Simulation summary

According to r²SCAN, Sc$_{2}$Ni$_{2}$Zn$_{3}$ [C2/m] has a scandium electric field gradient (V$_{zz}$) of -1.86 ×10²¹ V/m², an EFG asymmetry parameter η at the Sc site of 0.28, a Sc quadrupolar coupling constant C$_{Q}$ (absolute value) of 9.91 MHz, a maximum scandium nuclear quadrupole resonance (NQR) frequency of 2.11 MHz, a nickel electric field gradient (V$_{zz}$) of 4.82 ×10²¹ V/m² and an EFG asymmetry parameter η at the Ni site of 0.27. According to r²SCAN, ZrCo$_{2}$Ga$_{5}$ [I4/mmm] has a reflectivity (450 nm) of 47 %, a reflectivity (550 nm) of 50 %, a reflectivity (633 nm) of 49 % and a reflectivity (650 nm) of 50 %.